First-principles data

[r²SCAN+rVV10] film of Pb(100) on SnO(001): shortest distance across = 3.20 Å, interface dipole = -0.170 eV
[r²SCAN] NiTi₂S₄ (space group Cm, no. 8): sunlight absorbed by an opaque piece = 57 %, daylight through a 10 nm film = 36 %, width of hyperbolic range = 0.00 eV, mean interband ε2 from 800 to 2500 nm = 19
[optB88-vdW] Ca3ZnAl3Ge2 (space group P-62m): volume = 21 Å³ per atom
[r²SCAN] NaAsTeO6 (space group P-31c): volume = 12 Å³ per atom
[PBE0] α-quartz SiO2 (space group P3221), Mg on Si's site next to interstitial Cu (remark: the host may rearrange around Mg_Si–Cu_i(-3); Mg_Si–Cu_i(-3) may not be converged; Mg_Si–Cu_i can rearrange into a lower defect; the host may rearrange around Cu_i(-1)): binding energy (positive if they attract) (Mg_Si(-2) + Cu_i(-1) → Mg_Si–Cu_i(-3)) = -0.42 eV
[r²SCAN+rVV10] IrI₂Br (space group C2/m, no. 12): quadrupole coupling size (Br) = 314 MHz, highest NQR line (Br) = 160 MHz
[r²SCAN] HgZnS₂ (space group Pna2₁, no. 33): bulk over shear modulus = 2.87, longitudinal sound speed = 4.04 km/s, transverse sound speed = 1.97 km/s, mean sound speed = 2.21 km/s, Debye temperature = 233 K, minimum lattice thermal conductivity = 0.56 W/(m K)
[rVV10] InIBr₂ (space group Cm, no. 8): energy of formation = -1.0 eV per atom
[r²SCAN shifted to the HSE06 gap] BaCuCrS₃ (space group Cmcm, no. 63): refractive index at long wavelengths = 2.91, electronic permittivity = 8.47, refractive index at 589 nm = 2.92, birefringence at long wavelengths = 0.415, birefringence at 589 nm = 0.574, onset of direct absorption at 1 per μm = 1.20 eV
[MACE-MPA-0 (machine-learned potential)] CdSbTe₂Cl (space group C2/m, no. 12): lowest optical phonon at the zone centre (negative if imaginary) = 22.64 cm⁻¹
[HSE06] BaIn2Se4 (space group Fddd), In on Ba's site, site 8a at 0.12 0.12 0.12: transition level above valence band (+1/0) = 1.10 eV, transition level below conduction band (+1/0) = 1.57 eV, transition level above valence band (0/-1) = 1.29 eV, transition level below conduction band (0/-1) = 1.38 eV
[r²SCAN+rVV10] SrAu3Bi3 (space group P63/m): interband ε2 (3 eV) = 14, interband ε2 (5 eV) = 6.0